At the r2SCAN level, TiZnSiO₅ (space group Cc) shows a highest electromechanical coupling k² in the thickness-shear mode of 20.1 %, a highest transverse thin-film piezoelectric coefficient e31,f of 1.30 C/m2 and a maximum harvesting FOM (e31,f)²/(ε_0ε_r) of 8.1 GPa.
According to r2SCAN and HSE06, Ru₂Ba₅O₁₀ (space group C222₁) has a highest electromechanical coupling k² in the thickness-shear mode of 0.1 %, a highest transverse thin-film piezoelectric coefficient e31,f of 0.11 C/m2 and a maximum harvesting FOM (e31,f)²/(ε_0ε_r) of 0.07 GPa.